Simulation summary

When TaNbIrPt [No. 47] is calculated with r2SCAN meta-GGA (remark: metallic, and in good metals electrons carry most of the heat), the B/G ratio is 2.20, the longitudinal wave speed cL is 5.05 km s⁻¹, the speed of sound (transverse waves) is 2.69 km s⁻¹, the Debye sound velocity vD is 3.00 km s⁻¹, the θ_Debye is 355 K and the minimal lattice thermal conductivity (k_min) is 0.91 W/(m K).